Computed values

AuLaSSrTe2 in Cmcm by r2SCAN+rVV10 -> ρ 6.82 g/cm3
Li2PaNpO6 in R-3, 237Np Mössbauer spectrum by DFT-r2SCAN -> Np IS vs. NpAl2 -38 mm/s
zinc-blende SeZn by revPBE -> bulk modulus B_0 52 GPa [experiment: bulk modulus = 62.4 GPa (zincblende)]
AuBaGe2SiSr in Fmmm by DFT-r2SCAN -> zz component of the Si electric-field-gradient tensor in its principal axis system -2.24 ×10²¹ V/m², electric field gradient asymmetry η at the silicon nucleus 0.90